Calculations on the (100) surface of NiAlNO [P4/nmm] (7.1 Å film) with PBEsol+DMFT yield a coefficient of the T-linear term in the electronic heat capacity of 6.688 mJ/(mol K²).
With r2SCAN, we obtain for Ba3Zr2O7 [I4/mmm] a S_vib(50 K) of 31 J/(mol K), a S_vib(100 K) of 102 J/(mol K), a S_vib(200 K) of 228 J/(mol K), a S_vib(298 K) of 323 J/(mol K), a S_vib(600 K) of 514 J/(mol K) and a S_vib(1000 K) of 661 J/(mol K).
With r²SCAN+U+rVV10, we obtain for monoclinic Ag3Br8Co2 [C2/m, No. 12] an energy above hull (E_hull) of 57 meV per atom, a N(EF) of 0.57 per eV per atom, a bare Sommerfeld coefficient of 17.4 mJ/(mol K²) and a density of 5.19 g/cc.
Calculations on hexagonal C2SiTa [P6_3mc, No. 186] with r2SCAN yield a lowest ω_opt(Γ) (< 0 if imaginary) of 70.89 cm-1, a direction-averaged CLTE at 300 K of 2.506 ppm/°C, a Grüneisen parameter at 300 K of 0.678, a Cp(300 K) of 68.80 J/(mol K) and an entropy S at T = 298.15 K of 67.60 J/(mol K).
Calculations on tetragonal BaGe2InMg [I-4m2, No. 119] with r2SCAN yield an energy above hull (E_hull) of 21 meV per atom, a cohesive energy of 3.28 eV atom⁻¹, a N(EF) of 0.34 per eV per atom, a bare Sommerfeld coefficient of 4.00 mJ/(mol K²) and a density of 5.47 g/cc.
Calculations on Sr10MgRu4O20 [I4/m] with r2SCAN yield a Cv(50 K) of 133 J/(mol K), a Cv(100 K) of 354 J/(mol K), a Cv(200 K) of 606 J/(mol K), a Cv(298 K) of 718 J/(mol K), a Cv(600 K) of 826 J/(mol K) and a Cv(1000 K) of 854 J/(mol K).
Calculations on Hf6PdAs2 [P-62m] with r2SCAN yield an energy above hull (E_hull) of 48 meV per atom, a cohesive energy of 6.06 eV atom⁻¹, a N(EF) of 0.55 per eV per atom, a bare Sommerfeld coefficient of 11.61 mJ/(mol K²), a density of 12.64 g/cc and a formation enthalpy with spin-orbit coupling of -0.728 eV atom⁻¹.
Calculations on cubic AgAlCr4Se8 [F-43m, No. 216] with r2SCAN yield a S_vib(50 K) of 43 J/(mol K), a S_vib(100 K) of 144 J/(mol K), a S_vib(200 K) of 323 J/(mol K), a S_vib(298 K) of 448 J/(mol K), a S_vib(600 K) of 682 J/(mol K) and a S_vib(1000 K) of 858 J/(mol K).
Calculations on Y2ZnMnO6 [P21/c] with r²SCAN+U yield a S_vib(50 K) of 9 J/(mol K), a S_vib(100 K) of 41 J/(mol K), a S_vib(200 K) of 119 J/(mol K), a S_vib(298 K) of 188 J/(mol K), a S_vib(600 K) of 340 J/(mol K) and a S_vib(1000 K) of 462 J/(mol K).
Calculations on orthorhombic Au6Mg5Zn [Immm, No. 71] with r2SCAN yield an energy above hull (E_hull) of 3 meV per atom, a cohesive energy of 3.09 eV atom⁻¹, a N(EF) of 0.25 per eV per atom, a bare Sommerfeld coefficient of 7.0 mJ/(mol K²), a density of 11.04 g/cc and a formation enthalpy with spin-orbit coupling of -0.553 eV atom⁻¹.
With r²SCAN+rVV10, harmonic, we obtain for rhombohedral SbSiTe3 [R-3, No. 148] an upper-to-lower edge frequency ratio of the lowest phonon band gap (r2SCAN, 1 if no gap) of 1.48, a zero-point energy EZP from r2SCAN phonons of 25.8 meV per atom and a lattice vibrational entropy (r2SCAN, T = 298 K) of 213.0 J/(mol K).
Calculations on Rh4IrPt3 [C2/m] with r2SCAN yield an energy above hull (E_hull) of 18 meV per atom, a cohesive energy of 5.76 eV atom⁻¹, a N(EF) of 1.37 per eV per atom, a bare Sommerfeld coefficient of 25.76 mJ/(mol K²), a density of 17.2 g/cc and a formation enthalpy with spin-orbit coupling of -0.031 eV atom⁻¹.
With PBEsol, we obtain for La2YAlO6 [R-3] a lowest ω_opt(Γ) (< 0 if imaginary) of 78.86 cm-1, a one-third of the trace of the high-frequency dielectric tensor of 4.768, a direction-averaged CLTE at 300 K of 6.231 ppm/°C, a Grüneisen parameter at 300 K of 1.118, a Cp(300 K) of 201.5 J/(mol K) and an entropy S at T = 298.15 K of 221.5 J/(mol K).
Calculations on PbBi6O12 [R-3] with r2SCAN yield an energy above hull (E_hull) of 87 meV per atom, a cohesive energy of 3.77 eV atom⁻¹, a N(EF) of 0.47 per eV per atom, a bare Sommerfeld coefficient of 21.1 mJ/(mol K²), a density of 9.35 g/cc and a formation enthalpy with spin-orbit coupling of -0.936 eV atom⁻¹.
Calculations on SiNH glass (atomic ratio Si:N:H = 48:47:5, 2.860 g/cc) with r²SCAN+rVV10 (remark: a learned potential made the glass) yield a vibrational entropy at 300 K of 1.30 k_B per atom and a ZPVE of 109 meV per atom.
Calculations on monoclinic Ca2HfN4Pu [P2/m, No. 10] with r2SCAN yield an energy above hull (E_hull) of 18 meV per atom, a cohesive energy of 5.73 eV atom⁻¹, a N(EF) of 0.005 per eV per atom, a bare Sommerfeld coefficient of 0.088 mJ/(mol K²), a density of 8.28 g/cc and a formation enthalpy with spin-orbit coupling of -1.633 eV atom⁻¹.
With r²SCAN+rVV10, we obtain for silicon yttrium oxynitride glass (Si0.9Y0.1O0.549N0.934) (remark: a learned potential made the glass) a vibrational entropy at 300 K of 1.44 k_B per atom and a ZPVE of 105 meV per atom.
Calculations on hexagonal GePtTi [P-6m2, No. 187] with PBEsol+DMFT yield a coefficient of the T-linear term in the electronic heat capacity of 4.335 mJ/(mol K²).
With r2SCAN, we obtain for tetragonal In2P4SnZn [I-42m, No. 121] a S_vib(50 K) of 30.4 J/(mol K), a S_vib(100 K) of 83.2 J/(mol K), a S_vib(200 K) of 176.0 J/(mol K), a S_vib(298 K) of 244.0 J/(mol K), a S_vib(600 K) of 376.0 J/(mol K) and a S_vib(1000 K) of 476.0 J/(mol K).
With r²SCAN, harmonic, we obtain for hexagonal Be4C3Mo [P6_3/mmc, No. 194] (element: Mo) an upper-to-lower edge frequency ratio of the lowest phonon band gap (r2SCAN, 1 if no gap) of 1, a zero-point energy EZP from r2SCAN phonons of 108.9 meV per atom, a lattice vibrational entropy (r2SCAN, T = 298 K) of 64.0 J/(mol K), a centroid of the Mo-projected phonon DOS calculated with r2SCAN of 268 cm-1, a ⟨F⟩_Mo (r²SCAN) of 454 N/m and an RMS displacement of Mo along one axis at 0 K (r2SCAN) of 0.0269 Å.
Calculations on tetragonal AuY5Zn4 [P4/mmm, No. 123] with r2SCAN yield an energy above hull (E_hull) of 6 meV per atom, a cohesive energy of 3.49 eV atom⁻¹, a N(EF) of 0.83 per eV per atom, a bare Sommerfeld coefficient of 19.6 mJ/(mol K²), a density of 6.60 g/cc and a formation enthalpy with spin-orbit coupling of -0.503 eV atom⁻¹.
Calculations on Nb6WIn [Pm-3] with r2SCAN yield an energy above hull (E_hull) of 5 meV per atom, a cohesive energy of 6.17 eV atom⁻¹, a N(EF) of 0.63 per eV per atom, a bare Sommerfeld coefficient of 12.00 mJ/(mol K²), a density of 9.81 g/cc and a formation enthalpy with spin-orbit coupling of -0.052 eV atom⁻¹.
With PBEsol+DMFT, we obtain for the (110) surface of ScNi2Ga [Fm-3m] (4.2 Å film) a coefficient of the T-linear term in the electronic heat capacity of 6.008 mJ/(mol K²).
With r²SCAN+rVV10, we obtain for orthorhombic Ba2Se5Te2 [Imma, No. 74] an energy above hull (E_hull) of 130 meV per atom, a cohesive energy of 3.55 eV atom⁻¹, a N(EF) of 0.22 per eV per atom, a bare Sommerfeld coefficient of 4.68 mJ/(mol K²), a density of 4.87 g/cc and a formation enthalpy with spin-orbit coupling of -0.995 eV atom⁻¹.